Within PBEsol+DMFT, V3P (space group Pm-3n) is found to have a largest local d moment surviving at long times in the paramagnet of 0.137 μ_B, a highest instantaneous on-site magnetic moment of the d electrons of 1.835 μ_B and a QP mass enhancement of 1.237.

Mo substituting for Fe in L12 FePd3 (space group Pm-3m) (1 in 8) was studied in PBEsol+DMFT, where its largest local d moment surviving at long times in the paramagnet equals 3.077 μ_B and its highest instantaneous on-site magnetic moment of the d electrons equals 3.179 μ_B.

InNi4Nd (space group No. 216) was studied in PBEsol+DMFT, where its largest local d moment surviving at long times in the paramagnet equals 0.092 μ_B, its highest instantaneous on-site magnetic moment of the d electrons equals 1.012 μ_B and its QP mass enhancement equals 1.496.

CuBi2PbO6 (space group R3) was studied in PBEsol+DMFT, where its largest local d moment surviving at long times in the paramagnet equals 0.859 μ_B and its highest instantaneous on-site magnetic moment of the d electrons equals 0.965 μ_B.

HfFe6Ir (space group P4/mmm) was studied in PBEsol+DMFT, where its largest local d moment surviving at long times in the paramagnet equals 2.119 μ_B and its highest instantaneous on-site magnetic moment of the d electrons equals 2.534 μ_B.

Within PBEsol+DMFT, V2N (space group No. 58) is found to have a largest local d moment surviving at long times in the paramagnet of 0.137 μ_B, a highest instantaneous on-site magnetic moment of the d electrons of 1.805 μ_B and a QP mass enhancement of 1.281.

Within PBEsol+DMFT, SnMn3Ge2 (space group No. 191) is found to have a largest local d moment surviving at long times in the paramagnet of 1.815 μ_B and a highest instantaneous on-site magnetic moment of the d electrons of 2.529 μ_B.

Within PBEsol+DMFT, CrB-type NbB is found to have a largest local d moment surviving at long times in the paramagnet of 0.055 μ_B, a highest instantaneous on-site magnetic moment of the d electrons of 1.683 μ_B and a QP mass enhancement of 1.070.

Within PBEsol+DMFT, CrGa (space group P21) is found to have a largest local d moment surviving at long times in the paramagnet of 3.223 μ_B and a highest instantaneous on-site magnetic moment of the d electrons of 3.560 μ_B.

BiNiPd6 (space group No. 123) was studied in PBEsol+DMFT, where its largest local d moment surviving at long times in the paramagnet equals 0.789 μ_B and its highest instantaneous on-site magnetic moment of the d electrons equals 1.053 μ_B.

Co3Au3Ag2 (space group Pm) was studied in PBEsol+DMFT, where its largest local d moment surviving at long times in the paramagnet equals 1.734 μ_B and its highest instantaneous on-site magnetic moment of the d electrons equals 1.903 μ_B.

Within PBEsol+DMFT, Fe substituting for Ni in L12 PtNi3 (space group Pm-3m) (1 in 24) is found to have a largest local d moment surviving at long times in the paramagnet of 2.654 μ_B and a highest instantaneous on-site magnetic moment of the d electrons of 2.853 μ_B.

Within PBEsol+DMFT, PtRh2Cr (space group No. 12) is found to have a largest local d moment surviving at long times in the paramagnet of 2.448 μ_B and a highest instantaneous on-site magnetic moment of the d electrons of 3.072 μ_B.

Within PBEsol+DMFT, HfAuCoZn (space group F-43m) (remark: not the ground state) is found to have a largest local d moment surviving at long times in the paramagnet of 1.014 μ_B, a highest instantaneous on-site magnetic moment of the d electrons of 1.593 μ_B and a QP mass enhancement of 3.023.

Fe substituting for Mn in WMn4Al (space group F-43m) (1 in 16) was studied in PBEsol+DMFT, where its largest local d moment surviving at long times in the paramagnet equals 0.615 μ_B and its highest instantaneous on-site magnetic moment of the d electrons equals 2.049 μ_B.

Within PBEsol+DMFT, Ir3Fe3Cu2 (space group Cmmm) (-1.2% biaxial strain in the (001) plane) is found to have a largest local d moment surviving at long times in the paramagnet of 2.325 μ_B and a highest instantaneous on-site magnetic moment of the d electrons of 2.613 μ_B.

Al4PtCo5La2 (space group No. 65) was studied in PBEsol+DMFT, where its largest local d moment surviving at long times in the paramagnet equals 0.339 μ_B, its highest instantaneous on-site magnetic moment of the d electrons equals 1.441 μ_B and its QP mass enhancement equals 1.554.

Within PBEsol+DMFT, Co2Ni9As (space group P4/mmm) is found to have a largest local d moment surviving at long times in the paramagnet of 1.381 μ_B, a highest instantaneous on-site magnetic moment of the d electrons of 1.784 μ_B and a QP mass enhancement of 2.780.

CdPt5Co4 (space group No. 123) was studied in PBEsol+DMFT, where its largest local d moment surviving at long times in the paramagnet equals 1.390 μ_B, its highest instantaneous on-site magnetic moment of the d electrons equals 1.842 μ_B and its QP mass enhancement equals 3.029.

Within PBEsol+DMFT, NiFeMn2 (space group No. 123) is found to have a largest local d moment surviving at long times in the paramagnet of 3.259 μ_B and a highest instantaneous on-site magnetic moment of the d electrons of 3.488 μ_B.

Within PBEsol+DMFT, an isolated sheet of CdVI4 (space group No. 12) (2 layers) is found to have a largest local d moment surviving at long times in the paramagnet of 3.029 μ_B and a highest instantaneous on-site magnetic moment of the d electrons of 3.122 μ_B.

Within PBEsol+DMFT, Ru2CaSiGe (space group No. 107) is found to have a largest local d moment surviving at long times in the paramagnet of 0.041 μ_B, a highest instantaneous on-site magnetic moment of the d electrons of 1.414 μ_B and a QP mass enhancement of 1.111.

Ag5Mn2Sb (space group I4/mmm) (on the lattice of Pd5Mn2Sb) was studied in PBEsol+DMFT, where its largest local d moment surviving at long times in the paramagnet equals 3.662 μ_B and its highest instantaneous on-site magnetic moment of the d electrons equals 3.767 μ_B.

Within PBEsol+DMFT, ZnNiCoFeN (space group No. 47) is found to have a largest local d moment surviving at long times in the paramagnet of 1.793 μ_B, a highest instantaneous on-site magnetic moment of the d electrons of 2.293 μ_B and a QP mass enhancement of 3.332.